Within r2SCAN+U, Li4Cr3V3W2O16 (P1) is found to have a distance to the convex hull of 25 meV atom⁻¹ and a mass density of 5.59 g/cm³.

Within r2SCAN+rVV10, orthorhombic Ga4BaTe7 (Pmn2_1, orthorhombic) is found to have a distance to the convex hull of 24 meV atom⁻¹, a cohesive energy of 3.34 eV/atom, a mass density of 5.53 g/cm³ and a formation enthalpy with spin-orbit coupling of -0.672 eV/atom.

Within r2SCAN+rVV10, rhombohedral PuHIBr (R3m, rhombohedral) is found to have a distance to the convex hull of 3 meV atom⁻¹, a cohesive energy of 3.62 eV/atom and a mass density of 7.33 g/cm³.

RbKLi2S2 (P4mm) was studied in r²SCAN, where its distance to the convex hull equals 5 meV atom⁻¹, its cohesive energy equals 3.18 eV/atom and its mass density equals 2.47 g/cm³.

hexagonal KCs2P (P6_3/mmc, hexagonal) was studied in r2SCAN+rVV10, where its distance to the convex hull equals 0.0 meV atom⁻¹, its cohesive energy equals 1.87 eV/atom and its mass density equals 3.44 g/cm³.

monoclinic Ba6O5Se (C2/m, monoclinic) was studied in r²SCAN, where its distance to the convex hull equals 96 meV atom⁻¹, its cohesive energy equals 5.01 eV/atom and its mass density equals 5.72 g/cm³.

Within r²SCAN, tetragonal NpCu2CeO2S2 (P4mm, tetragonal) is found to have a distance to the convex hull of 71 meV atom⁻¹, a cohesive energy of 5.60 eV/atom, a mass density of 7.70 g/cm³ and a formation enthalpy with spin-orbit coupling of -2.109 eV/atom.

Within r2SCAN+U, monoclinic NiLiO2 (C2/m, monoclinic) is found to have a distance to the convex hull of 6 meV atom⁻¹ and a mass density of 4.84 g/cm³. When NiLiO2 (layered, R-3m) is measured, the density is 4.7 g/cm³.

Within r²SCAN, monoclinic ScGeF7 (P2_1/m, monoclinic) is found to have a distance to the convex hull of 0.0 meV atom⁻¹, a cohesive energy of 4.91 eV/atom and a mass density of 3.80 g/cm³.

orthorhombic AgKCl2 (Cmcm, orthorhombic) was studied in r2SCAN+rVV10, where its distance to the convex hull equals 34 meV atom⁻¹, its cohesive energy equals 3.13 eV/atom and its mass density equals 3.39 g/cm³.

Within r2SCAN+rVV10, orthorhombic InCuY2Te4 (Cmcm, orthorhombic) is found to have a distance to the convex hull of 62 meV atom⁻¹, a cohesive energy of 4.29 eV/atom, a mass density of 5.98 g/cm³ and a formation enthalpy with spin-orbit coupling of -1.090 eV/atom.

Within r2SCAN+U, monoclinic Fe5O3F7 (C2, monoclinic) is found to have a distance to the convex hull of 35 meV atom⁻¹ and a mass density of 4.44 g/cm³.